Computed values

compound & space group & method & result \\
\hline
In3TiCl6 & P2_1/c & r2SCAN+U+rVV10 & average Bader volume of In 29.0 Å³; average Bader volume of Ti 9.6 Å³; average Bader volume of Cl 29.2 Å³ \\
C4H5N5O4 & Pc & r2SCAN+rVV10 & average Bader volume of C 7.9 Å³; average Bader volume of H 4.5 Å³; average Bader volume of O 15.1 Å³; average Bader volume of N 10.6 Å³ \\